{"formula": "SrHSI", "sg": "P63mc", "xc": "PET-OMat-S (machine-learned potential)", "remark": "without LO-TO splitting", "highest-frequency Γ mode without LO–TO splitting [cm⁻¹]": 2625}
{"formula": "triclinic BaSbSe2F", "sg": "P-1", "xc": "r2SCAN+rVV10", "remark": "without LO-TO splitting", "highest-frequency Γ mode without LO–TO splitting [cm⁻¹]": 296}
{"formula": "Hf6Co16Si7", "sg": "Fm-3m", "xc": "r2SCAN", "formation energy per atom [eV atom⁻¹]": -0.6}
{"formula": "orthorhombic bismuth molybdenum oxide (BiMoO4)", "sg": "Pnc2", "xc": "r2SCAN+U", "zz component of the Bi electric-field-gradient tensor in its principal axis system [×10²¹ V/m²]": 4.12, "EFG asymmetry parameter η at the Bi site": 0.58, "magnitude of e²qQ/h at the Bi site [MHz]": 42.0, "highest Bi NQR frequency [MHz]": 6.81, "zz component of the Mo electric-field-gradient tensor in its principal axis system [×10²¹ V/m²]": -4.35, "EFG asymmetry parameter η at the Mo site": 0.82}
{"formula": "tetragonal zinc gold oxide (ZnAu2O4)", "sg": "I41/amd", "case": "at T = 300 K", "xc": "r2SCAN", "cutoff frequency for 50% of the phonon heat transport in 100 nm grains [cm⁻¹]": 74, "cutoff frequency for 90% of the phonon heat transport in 100 nm grains [cm⁻¹]": 205}
{"formula": "hexagonal TaRu7 intermetallic", "sg": "P-6m2", "xc": "r2SCAN", "superconducting energy gap [meV]": 1.1, "relative spread of SC gap values [%]": 34, "λ_L [nm]": 44, "SC coherence length (ξ) [nm]": 46, "phonon-enhanced Sommerfeld coefficient [mJ/(K² mol of formula units)]": 35, "D(E_F) including both spins [per eV per atom]": 1.06}
{"formula": "triclinic C14H11Cl3N4O2", "sg": "P-1", "xc": "r2SCAN + spin-orbit coupling", "spin splitting of the valence band [meV]": 0.00, "valence-band spin-splitting constant [eV Å]": 0.00, "conduction band spin-splitting energy [meV]": 0.00, "spin-splitting parameter α of the conduction band [eV Å]": 0.00}
{"formula": "tetragonal Ag4Au4Sn intermetallic", "sg": "I4/mmm", "xc": "r2SCAN+rVV10", "mass per unit volume [g/cm3]": 13.96, "E_hull (compound itself excluded from the hull) [meV per atom]": 32, "cohesive energy [eV atom⁻¹]": 3.54, "DOS(E_F) [per eV per atom]": 0.27}